First-principles data

Within PBE, NiPdGe2 (Pmn21, no. 31) is found to have a volume of the unit cell (8 atoms) of 121.7 Å³.

Within r²SCAN+rVV10, CdAl3Sb5 (P2/c, no. 13) is found to have a volume of the unit cell of 1110 Å³, a number of atoms in the cell of 36 and a volume per atom of 30.83 Å³.

Pt4Au3Ag2Sn3 (P-3m1, no. 164) was studied in PBEsol, where its volume of the conventional unit cell (Z = 1) equals 208.8 Å³.

cesium hydrosulfide (CsHS) (P21/m, no. 11) was studied in r2SCAN, where its unit cell volume equals 186.9 Å³ and its number of atoms in the cell equals 6.

Within PBEsol, Ti8Ga2Sb3N4 (R3, no. 146) is found to have a unit cell volume (hexagonal axes, 102 atoms) of 1577 Å³.

Within r2SCAN, Ba2SnPbOs2O12 (C2) is found to have a cell volume (36 atoms) of 589.1 Å³ and a volume per atom of 16.36 Å³.

AlF3 (Cmcm) was studied in r2SCAN, where its unit cell volume equals 585.6 Å³, its number of atoms in the cell equals 48 and its volume per atom equals 12.20 Å³.

Zr5Ni2Pd (P-4m2, no. 115) was studied in PBEsol, where its volume of the conventional unit cell equals 142.1 Å³ and its number of atoms in the cell equals 8.

Within PET-OMat-S (machine-learned potential), AgPd2Sn (P4mm, no. 99) is found to have a cell volume (Z = 1) of 71.62 Å³.

hexagonal lanthanum oxide was studied in HSE06, where its cell volume V (Z = 1) equals 81.70 Å³.

bismuth telluride (Bi2Te3) (P21/m, no. 11) was studied in PBEsol, where its unit cell volume (Z = 2) equals 350.2 Å³.

Sc3Sb2S (P-3m1) was studied in MACE-MPA-0 (machine-learned potential), where its volume of the conventional unit cell equals 137.1 Å³ and its number of formula units Z equals 1.

Within r²SCAN+rVV10, Sn2(BF4)F3 (Pnma) is found to have a unit cell volume of 610.0 Å³ and a number of formula units Z of 4.

La8Sn4O3 (Pmm2, no. 25) was studied in r²SCAN+rVV10, where its cell volume (Z = 1) equals 419.4 Å³.

ordered cubic perovskite lead indium niobate was studied in r2SCAN, where its conventional cell volume (40 atoms) equals 552.3 Å³.

HIO3 (P212121) was studied in r2SCAN, where its unit cell volume (20 atoms) equals 252.6 Å³.